r²SCAN run on AgPdInF6 in P42nm finished: energy above hull = 41 meV/atom, cohesive energy = 3.57 eV/atom, density = 5.41 g/cm³
r²SCAN+U run on MgMn2O4 (magnesium manganite) in Imma finished: energy above hull = 28 meV/atom, density = 4.42 g/cm³
r²SCAN run on EuH2P2O7 in C2/c finished: energy above hull = 42 meV/atom, cohesive energy = 5.08 eV/atom, density = 3.45 g/cm³
r²SCAN run on Li4CrNbTe2O12 in P1 finished: energy above hull = 24 meV/atom, cohesive energy = 4.72 eV/atom, density = 5.13 g/cm³, formation energy with spin-orbit coupling = -1.975 eV/atom